DFT results

At the rVV10 level, Ge3Mo5 in P63/mcm shows a volume of the conventional unit cell (16 atoms) of 253.0 Å³. At the DFT-PBEsol level, CdMgS3SeZn2 in Cm shows a unit cell volume of 709.7 Å³, a number of atoms in the cell of 32 and a volume per atom of 22.18 Å³. At the MACE-MPA-0 (machine-learned potential) level, C2Mg2NbZr3 in P-6m2 shows a cell volume V of 291.1 Å³ and a number of atoms in the cell of 16. According to DFT (r2SCAN), CdAlInO4 in Imma has a volume of the conventional unit cell of 338.3 Å³ and a number of formula units Z of 4. At the rMS-RPBEl level, AlGaTaZn in I-4m2 shows a unit cell volume of 124.2 Å³ and a number of atoms in the cell of 8. At the r2SCAN+rVV10 level, NaCl-type BiTb shows a unit cell volume of 249.8 Å³ and a number of formula units Z of 4. At the DFT (r2SCAN) level, Ag5AuY6 in Cmmm shows a volume of the unit cell of 567.6 Å³ and a number of formula units Z of 2. According to DFT (r2SCAN), GePd in P213 has a unit cell volume (8 atoms) of 125.7 Å³. According to Stillinger-Weber (force field), CdHgSe4Zn2 in P-42m has a volume of the unit cell (8 atoms) of 201.7 Å³. According to DFT-PBEsol, N3TaTiW in Pm has a volume of the unit cell (Z = 2) of 120.5 Å³ and a volume per atom of 10.04 Å³. At the SevenNet-0 (machine-learned potential) level, GeLu in Cmcm shows a unit cell volume (8 atoms) of 171.8 Å³ and a volume per atom of 21.47 Å³. According to DFT (r2SCAN), Ba2Hf3O8 in C2/m has a unit-cell volume of 426.4 Å³, a number of atoms in the cell of 26 and a volume per atom of 16.40 Å³. At the DFT (r2SCAN) level, Au2BaSe4Si in I222 shows a unit-cell volume (16 atoms) of 445.9 Å³ and a volume per atom of 27.87 Å³. According to DFT-PBEsol, AsRuTe in P21/c has a volume of the unit cell of 233.5 Å³ and a number of formula units Z of 4. At the DFT (r2SCAN) level, Al4Cu2Fe in R-3m shows a unit cell volume (hexagonal axes) of 284.5 Å³, a number of atoms in the cell of 21 and a volume per atom of 13.55 Å³. According to DFT-PBEsol, Ga3N2P in Cmc21 has a unit cell volume of 331.1 Å³ and a number of atoms in the cell of 24. According to DFT (r2SCAN), GeRh2Ti in I4/mmm has a unit-cell volume (Z = 2) of 112.6 Å³. At the DFT (r2SCAN) level, As2KRu2 in I4/mmm shows a unit-cell volume of 215.7 Å³ and a number of formula units Z of 2. At the DFT (r2SCAN) level, zinc-blende BiGa shows a cell volume (8 atoms) of 256.5 Å³. At the PET-OMat-S (machine-learned potential) level, As2CdMgP2Sn2 in P1 shows a cell volume V of 219.1 Å³ and a number of formula units Z of 1. According to r2SCAN+U+rVV10, CaO has a unit cell volume of 109.2 Å³ and a number of atoms in the cell of 8. According to SevenNet-l3i5 (machine-learned potential), AuNaO in Cmme has a conventional cell volume (12 atoms) of 235.4 Å³. According to DFT (r2SCAN), Au4O3 in I41/amd has a unit-cell volume (Z = 4) of 461.4 Å³ and a volume per atom of 16.48 Å³. According to DFT (r2SCAN), Hg2InRbTe4 in I222 has a unit cell volume of 635.5 Å³ and a number of atoms in the cell of 16. According to DFT (r2SCAN), CuMnSi2Sr2 in P4/nmm has a unit cell volume of 270.8 Å³, a number of formula units Z of 2 and a volume per atom of 22.57 Å³. According to MACE-MPA-0 (machine-learned potential), GaIn2N3 in P3m1 has a unit-cell volume of 176.0 Å³ and a number of formula units Z of 2. At the DFT (r2SCAN) level, BaGa3Ni5 in Pmm2 shows a unit cell volume of 143.8 Å³ and a number of atoms in the cell of 9. At the DFT-PBE level, GeMgN2 in P3m1 shows a conventional cell volume (Z = 1) of 49.25 Å³. According to DFT-PBE, BaO6SrTi2 in Pm has a volume of the unit cell of 129.2 Å³ and a number of atoms in the cell of 10. At the MACE-MPA-0 (machine-learned potential) level, AlIrO4 in I41md shows a unit cell volume (Z = 4) of 242.3 Å³. At the DFT-PBEsol level, TaP in P63/mmc shows a conventional cell volume of 61.61 Å³ and a number of atoms in the cell of 4. According to SevenNet-0 (machine-learned potential), Li3NbS3Te in R3m has a cell volume (hexagonal axes) of 721.7 Å³ and a number of formula units Z of 3.